DFT results

hybrid DFT (HSE06) predicts that a nitrogen-on-oxygen substitution in Hf₃SiO₈ (I4̄2m) (8i Wyckoff site with reduced coordinates (0.2, 0.2, 0.42)) has a triple donor level (3+/2+) above Ev of 1.33 eV, a triple donor level (3+/2+) below Ec of 4.99 eV, an acceptor level (0/1−) above Ev of 1.91 eV and an acceptor level (0/1−) below Ec of 4.41 eV.
DFT (r2SCAN) gives SrIr₂Ge₂ (I4/mmm) a magnetization M of 0.00 μ_B/atom.
hybrid DFT (HSE06) gives Ag2PbCuF8 (P-1) a theoretical lowest direct bandgap of 1.96 eV and a theoretical band gap in the presence of spin-orbit coupling of 1.90 eV.
DFT (r2SCAN) predicts that CePtIn4 (Cmcm) has a ⟨V_Bader⟩(Ce) of 23.5 Å^3, a ⟨V_Bader⟩(Pt) of 25.2 Å^3 and a ⟨V_Bader⟩(In) of 23.5 Å^3.
GW (G0W0@PBE) gives WAl (P4/nmm) a theoretical bandgap of 0.00 eV.
r²SCAN with HSE06 band edges predicts that a magnesium-on-yttrium substitution in YOF (Pnma) (remark: further charges may be stable) has a full width at half maximum of the emission band at 300 K for electron capture at charge 0 of 0.78 eV.
r²SCAN+rVV10 gives C₆H₅ClIN (P2₁2₁2₁) an electron band mass of 4.10 m_0.
DFT (r2SCAN) predicts that YRuAl₁₁ (C2/m) has an unscreened plasma frequency of 5.00 eV, an RMS Fermi velocity of 6.69 ×10⁵ m/s, a ρ0λ product of 14.3 ×10⁻¹⁶ Ω m², a lowest plasma frequency ωp of 3.98 eV, an ωp,max of 5.70 eV and a ρ0λ along the best axis of 11.1 ×10⁻¹⁶ Ω m².
hybrid DFT (HSE06) predicts that a sulfur-on-nitrogen substitution neighboring a silicon-on-aluminum substitution in wurtzite AlN has a net magnetic moment of the defect with charge +2 of 0 μB, a net magnetic moment of the defect with charge +1 of 1 μB and a net magnetic moment of the defect with charge 0 of 0 μB.
DFT (r2SCAN) gives Mn2TiSe4 (Cm) (at 300 K) an a-axis κph within one 100 nm crystallite of 0.91 W/(m K), an intragrain lattice thermal conductivity along b for a grain size of 100 nm of 1.9 W/(m K) and a lattice contribution to the thermal conductivity along c within one grain of size 100 nm of 0.94 W/(m K).
DFT (r2SCAN) predicts that CaRh₆SbAs₃ (P6̄m2) has a resistivity × MFP, worst axis of 23.0 ×10⁻¹⁶ Ω m².
r²SCAN+rVV10 predicts that Ba₂AtBr₃ (P4̄m2) has a valence-band separation Ev1 − Ev2 of 0.00 eV.
DFT (r2SCAN) gives Hf₂Ru₅InB₂ (P4/mbm) an interband imaginary permittivity ε″ at 0.5 eV of 51, an interband imaginary permittivity ε″ at 0.75 eV of 27, an interband imaginary permittivity ε″ at 1 eV of 22, an interband imaginary permittivity ε″ at 1.25 eV of 22, an interband imaginary permittivity ε″ at 1.5 eV of 17 and an interband imaginary permittivity ε″ at 2 eV of 16.
DFT (r2SCAN) gives PtIn₅ (I4/mcm) an unscreened Drude plasma energy of 4.37 eV, a minimum principal-axis bare plasma energy ħω_p,min of 3.32 eV, a lowest plasmon energy ħω_pl of 12.39 eV, a LSPR quality factor −ε′/ε″ (λ = 633 nm) of 0.52, a solar energy absorption of an opaque layer of 28 % and a visible light transmission (VLT) through a 10 nm film of 11 %.
r²SCAN+rVV10 gives non-crystalline Sn₁₂.₇In₉.₅Ga₈.₇Si₅.₅O₆₃.₆ (remark: a learned potential made the glass) a material density of 5.73 g/cm3.
DFT (r2SCAN) gives Nb10Ge6S (P-31m) a real part of the dielectric constant at a wavelength of 633 nm of -3.9 and an ε2 at 633 nm of 22.